Computed values

formula	method	unit cell volume (32 atoms) [Å³]	volume per atom [Å³]
isokite (MgCaPO₄F)	HSE06 hybrid DFT	367.6	11.49